First-principles data

r²SCAN with HSE06 band edges gives an O-site vacancy (V(O)) in ordered Mg₀.₅Cd₀.₅O (space group R-3m, no. 166) (remark: further charges may be stable) a unpaired electrons (charge +2) of 0.00, a unpaired electrons (charge +1) of 1 and a unpaired electrons (charge 0) of 0.00.
r²SCAN with HSE06 band edges gives S vacancy in MgAl2S4 (space group Pnma) (site 8d at 0.16 0.5 0.24) (remark: further charges may be stable) a unpaired electrons (charge +2) of 0.00, a unpaired electrons (charge 0) of 0.00 and a unpaired electrons (charge -1) of 1.
r²SCAN+rVV10 with HSE06 band edges predicts that P-site O (O(P)) in CuP₁₀ (space group P-1, no. 2) (on the 2i (0.25, 0.91, 0.55) site) has a unpaired electrons (charge +1) of 0.00, a unpaired electrons (charge 0) of 1 and a unpaired electrons (charge -1) of 0.00.
r²SCAN+rVV10 with HSE06 band edges gives a Te-site vacancy (V(Te)) in Cs₂Te₂ (space group Pbam, no. 55) a unpaired electrons (charge 0) of 0.00, a unpaired electrons (charge -1) of 1 and a unpaired electrons (charge -2) of 0.00.
r²SCAN with HSE06 band edges gives Sr-site La (La(Sr)) in tetragonal MoMgSr₂O₆ (remark: further charges may be stable; Its formation energy is below zero at every Fermi level, so either the crystal takes up this defect in bulk, or a competing phase that would limit it isn't listed) a unpaired electrons (charge +1) of 0.00 and a unpaired electrons (charge 0) of 1.
r²SCAN with HSE06 band edges predicts that Mg-site Cr (Cr(Mg)) in InMgYS₄ (space group Imma, no. 74) (remark: further charges may be stable) has a unpaired electrons (charge +1) of 3.
r²SCAN with HSE06 band edges gives Ta-site Ni (Ni(Ta)) in Ta₇BiO₁₉ (space group P-6c2, no. 188) (2c position, (x, y, z) = (1/3, 2/3, 0)) (remark: further charges may be stable) a unpaired electrons (charge +2) of 1, a unpaired electrons (charge -1) of 0.00, a unpaired electrons (charge -2) of 1 and a unpaired electrons (charge -3) of 2.
r²SCAN with HSE06 band edges predicts that Mg-site Ni (Ni(Mg)) in TiMgCu₂S₄ (space group I-42m, no. 121) has a unpaired electrons (charge 0) of 2 and a unpaired electrons (charge -1) of 1.
r²SCAN+rVV10 with HSE06 band edges gives a Ga-on-In antisite defect (Ga(In)) in GaInS₃ (space group Cmc2₁, no. 36) a unpaired electrons (charge +2) of 0.00, a unpaired electrons (charge +1) of 1 and a unpaired electrons (charge 0) of 0.00.
r²SCAN with HSE06 band edges gives N on O's site in In2Si2O7 (space group C2/m) (site 8j at 0.23 0.16 0.22) (remark: further charges may be stable) a unpaired electrons (charge +3) of 0.00, a unpaired electrons (charge +2) of 1, a unpaired electrons (charge 0) of 1 and a unpaired electrons (charge -1) of 0.00.
r²SCAN with HSE06 band edges gives Ge-site Al (Al(Ge)) in SrGeO₃ (space group P-1, no. 2) (on the 2i (0.24, 0.2, 0.86) site) a unpaired electrons (charge +1) of 0.00, a unpaired electrons (charge 0) of 1 and a unpaired electrons (charge -1) of 0.00.
r²SCAN with HSE06 band edges gives a Ba-on-Mg antisite defect (Ba(Mg)) in Mg₃Ba₂F₁₀ (space group C2/m, no. 12) (on the 4i (0.43, 0, 0.55) site) a unpaired electrons (charge +1) of 1 and a unpaired electrons (charge 0) of 0.00.
r²SCAN with HSE06 band edges gives O-site N (N(O)) in CaMgAsO₄F (space group C2/c, no. 15) (8f lattice site located at 0.11, 0.22, 0.62) a unpaired electrons (charge +3) of 0.00, a unpaired electrons (charge +2) of 1, a unpaired electrons (charge +1) of 0.00, a unpaired electrons (charge 0) of 1 and a unpaired electrons (charge -1) of 0.00.
r²SCAN+rVV10 with HSE06 band edges predicts that a Te self-interstitial (Teᵢ) in AgCaSbTe₃ (space group P2₁/m, no. 11) has a unpaired electrons (charge +2) of 0.00, a unpaired electrons (charge +1) of 1, a unpaired electrons (charge 0) of 0.00 and a unpaired electrons (charge -2) of 0.00.
r²SCAN with HSE06 band edges predicts that N-site O (O(N)) in Al₂ZnGeN₄ (space group I-42m, no. 121) (remark: further charges may be stable) has a unpaired electrons (charge +1) of 0.00 and a unpaired electrons (charge 0) of 1.
r²SCAN with HSE06 band edges predicts that Al vacancy in ZnAl2Se4 (space group I-4) (site 2b at 0 0 0.5) has a unpaired electrons (charge -2) of 1 and a unpaired electrons (charge -3) of 0.00.
r²SCAN with HSE06 band edges gives interstitial H in YCuW2O8 (space group P-1) a unpaired electrons (charge +1) of 0.00, a unpaired electrons (charge 0) of 1 and a unpaired electrons (charge -1) of 0.00.
r²SCAN with HSE06 band edges gives O-site N (N(O)) in CaSr₂O₃ (space group P-3m1, no. 164) (2d site at (1/3, 2/3, 0.85)) a unpaired electrons (charge +2) of 1, a unpaired electrons (charge +1) of 2, a unpaired electrons (charge 0) of 1 and a unpaired electrons (charge -1) of 0.00.
r²SCAN with HSE06 band edges gives a Cu-site vacancy (V(Cu)) in CuLiO (space group I4/mmm, no. 139) (remark: further charges may be stable) a unpaired electrons (charge 0) of 1 and a unpaired electrons (charge -1) of 0.00.
r²SCAN with HSE06 band edges gives Zn on Ge's site in stannite Cu2ZnGeSe4 (space group I-42m) (remark: further charges may be stable) a unpaired electrons (charge -1) of 1 and a unpaired electrons (charge -2) of 0.00.
r²SCAN+rVV10 with HSE06 band edges predicts that a Sb-on-Al antisite defect (Sb(Al)) in ordered Ga₀.₂₅Al₀.₇₅Sb (space group P-43m, no. 215) has a unpaired electrons (charge +2) of 0.00, a unpaired electrons (charge +1) of 1 and a unpaired electrons (charge 0) of 0.00.
r²SCAN with HSE06 band edges predicts that an Al self-interstitial (Alᵢ) in AlGaO₃ (space group R32, no. 155) has a unpaired electrons (charge +3) of 0.00, a unpaired electrons (charge +2) of 1 and a unpaired electrons (charge +1) of 0.00.
r²SCAN with HSE06 band edges gives O vacancy in strontianite (SrCO3) (space group Pnma) (site 8d at 0.09 0.03 0.82) a unpaired electrons (charge +2) of 0.00, a unpaired electrons (charge +1) of 1, a unpaired electrons (charge 0) of 0.00, a unpaired electrons (charge -1) of 1 and a unpaired electrons (charge -2) of 0.00.
r²SCAN with HSE06 band edges gives a Li interstitial defect (Liᵢ) in smithsonite (ZnCO₃) (space group R-3c, no. 167) (remark: further charges may be stable) a unpaired electrons (charge +1) of 0.00 and a unpaired electrons (charge 0) of 1.
r²SCAN with HSE06 band edges predicts that As vacancy in Ga2Al2As2O9 (space group Pbam) (remark: further charges may be stable) has a unpaired electrons (charge -2) of 1 and a unpaired electrons (charge -3) of 0.00.
r²SCAN+rVV10 with HSE06 band edges gives a Sb-on-S antisite defect (Sb(S)) in Sb₂S₃ (space group P-1, no. 2) (on the 2i (0.28, 0.43, 0.61) site) a unpaired electrons (charge +3) of 0.00, a unpaired electrons (charge +1) of 0.00, a unpaired electrons (charge 0) of 1 and a unpaired electrons (charge -1) of 0.00.
r²SCAN with HSE06 band edges predicts that Li on Ca's site in Ca2VO4Cl (space group Pbcm) (site 4d at 0.36 0.53 0.25) (remark: further charges may be stable) has a unpaired electrons (charge 0) of 1 and a unpaired electrons (charge -1) of 0.00.
r²SCAN with HSE06 band edges gives Zn-site Li (Li(Zn)) in inverse spinel SnZn₂O₄ (space group Imma, no. 74) (4c site (0.25, 0.25, 0.25)) (remark: further charges may be stable) a unpaired electrons (charge 0) of 1 and a unpaired electrons (charge -1) of 0.00.
r²SCAN+rVV10 with HSE06 band edges predicts that a H-site vacancy (V(H)) in C₆H₂PO₂F₅ (space group P2₁, no. 4) (Wyckoff site 2a, x = 0.47, y = 0.0, z = 0.89) has a unpaired electrons (charge +1) of 0.00, a unpaired electrons (charge 0) of 1 and a unpaired electrons (charge -1) of 0.00.
r²SCAN+rVV10 with HSE06 band edges gives interstitial Al in 2H-WS2 (space group P63/mmc) (remark: further charges may be stable) a unpaired electrons (charge +3) of 0.00, a unpaired electrons (charge +2) of 1 and a unpaired electrons (charge +1) of 0.00.
r²SCAN+rVV10 with HSE06 band edges gives a S-site vacancy (V(S)) in ZrKCsS₃ (space group C2/c, no. 15) (site multiplicity 4, Wyckoff letter e, coordinates 0 0.79 0.25) (remark: further charges may be stable) a unpaired electrons (charge +2) of 0.00, a unpaired electrons (charge +1) of 1 and a unpaired electrons (charge 0) of 2.
r²SCAN with HSE06 band edges predicts that Li-site Mg (Mg(Li)) in β-TaLi₃O₄ (8f lattice site located at 0.04, 0.1, 0.13) (remark: further charges may be stable) has a unpaired electrons (charge +1) of 0.00, a unpaired electrons (charge 0) of 1 and a unpaired electrons (charge -3) of 0.00.